According to r2SCAN, AsMnNi2 [Fm-3m, No. 225] has a calculated density of 8.36 g/cc, a cohesive energy (E_coh) of 4.03 eV atom⁻¹ and a total DOS at the Fermi energy of 0.477 per eV per atom.

According to r2SCAN, Na3TiCl6 [Pmma] has a calculated density of 2.27 g/cc, a decomposition energy (negative if stable) of 32 meV/atom and a cohesive energy (E_coh) of 3.57 eV atom⁻¹.